Simulation summary

We ran r2SCAN + SOC on ZrCoZn11 (C2/m) and found that its m_orb(Co) for M ∥ b is 0.088 Bohr magnetons. When LaBiTe (Pnma) is calculated with r2SCAN shifted to the HSE06 gap + SOC, the calculated absorption onset energy minus bandgap is 0.35 eV, the absorption threshold for vertical transitions at α = 10 μm⁻¹ is 1.22 eV, the direct contribution to the absorption coefficient at 589 nm is 40 per μm and the ideal solar cell efficiency η (thickness L = 0.5 μm, direct absorption) is 5.8 %. When Cs₂NaAmBr₆ (Fm3̄m) is calculated with r2SCAN+rVV10, the DOS-weighted average of E − E_VBM over occupied Br 4p states is -2.04 eV. When C4H6N10 (P21/c) is calculated with r2SCAN+rVV10 shifted to the HSE06 gap, the refractive index n at 32° from [100] (λ = 589 nm) is 1.59, the nb(589 nm) is 2.98 and the n(589 nm) at 47° from c is 3.05.